{"formula": "cubic boron monoarsenide", "sg": "F-43m", "experiment": "band gap 1.82 eV (zincblende)", "xc": "LDA", "computed widest gap near the Fermi level [eV]": 1.216, "computed gap between filled and empty levels [eV]": 1.216}
{"formula": "tetragonal CoGa3(100) with a bcc Mo(100) overlayer", "xc": "r2SCAN+rVV10", "work of separation [J/m²]": 4.39, "shortest distance across [Å]": 2.42}